DFT results

When LiFe$_5$O$_8$ (lithium pentaferrite) (R$\bar{3}$m, no. 166) is calculated with DFT-HSE06, the unit cell volume (hexagonal axes, 42 atoms) is 431.3 Å³ and the volume per atom is 10.27 Å³.
When Sc8CTe3S3 (R-3m) is calculated with DFT-r2SCAN, the unit cell volume (hexagonal axes, Z = 3) is 978.8 Å³.
We ran DFT-PBEsol on O$_8$TiV$_3$ (P2/m, no. 10) and found that its unit cell volume (12 atoms) is 119.1 Å³.
When BiI$_6$RbV (P312, no. 149) is calculated with r2SCAN+U+rVV10, the unit cell volume (Z = 1) is 395.7 Å³.
We ran BEEF-vdW on Se$_3$Sn$_2$Te$_3$Zn$_4$ (C2/m, no. 12) and found that its unit cell volume is 679.6 Å³ and its number of formula units Z is 2.
When olivine magnesium manganese orthosilicate is calculated with r2SCAN+U, the unit cell volume (Z = 4) is 309.7 Å³ and the volume per atom is 11.06 Å³.
When Ge$_6$Pt$_{11}$ (P$\bar{4}$m2, no. 115) is calculated with DFT-r2SCAN, the unit cell volume (17 atoms) is 292.9 Å³.
When stannite Cu$_2$SiTe$_4$Zn is calculated with PET-OMAD-S (machine-learned potential), the unit cell volume (Z = 2) is 418.7 Å³.
We ran DFT-PBEsol on MgTaZn (P4/nmm, no. 129) and found that its unit cell volume is 103.0 Å³ and its number of atoms in the cell is 6.
When BeHg$_3$Se$_2$Te$_2$ (R3m, no. 160) is calculated with PET-MAD-S 1.6 (machine-learned potential), the unit cell volume (hexagonal axes) is 706.2 Å³ and the number of atoms in the cell is 24.
We ran r2SCAN+SOC on BiRhSe (P2$_1$3, no. 198) and found that its unit cell volume is 255.2 Å³, its number of atoms in the cell is 12 and its volume per atom is 21.26 Å³.
When zinc-blende HgSe (F-43m) is calculated with DFT-PBEsol, the unit cell volume is 232.2 Å³, the number of atoms in the cell is 8 and the volume per atom is 29.02 Å³.
When ordered Ge$_{0.2}$Si$_{0.8}$C (I$\bar{4}$, no. 82) is calculated with r2SCAN+rVV10, the unit cell volume (20 atoms) is 212.0 Å³.
We ran r2SCAN+rVV10 on BaGa$_2$GeS$_6$ (BGGS) (P1, no. 1) and found that its unit cell volume (Z = 1) is 230.7 Å³.
We ran DFT-HSE06 on NiPd5C2 (C2) and found that its unit cell volume is 200.2 Å³ and its number of formula units Z is 2.
When α-elemental tin is calculated with DFT-PBEsol, the unit cell volume is 279.6 Å³, the number of atoms in the cell is 8 and the volume per atom is 34.95 Å³.